Simulation summary

Within r2SCAN with HSE06 band edges, Va_Cu in Ag3Cu3P2S8 [#1] (Wyckoff position 1a at (0.49, 0.86, 0.75), chemical potentials most favourable to the defect) is found to have a formation energy with the Fermi level at midgap of -0.63 eV. Within r2SCAN+rVV10 with HSE06 band edges, As_Se in Mg2P2Se6 [#148] (in the growth environment that most promotes this defect) is found to have a formation energy with the Fermi level at midgap of 1.24 eV.